compound  symmetry  theory  result
copper oxide (Cu₂O)  Pn3̄m, no. 224  r²SCAN  unit-cell volume (Z = 2) 77.18 Å³
ScSBr  Pmmn, no. 59  GGA-PBE  volume of the conventional unit cell 179.1 Å³; number of formula units Z 2